RPBE predicts that the (110) surface of Mo3Al2C (P4132) has a RPBE molecular adsorption energy of H2O of -0.63 eV.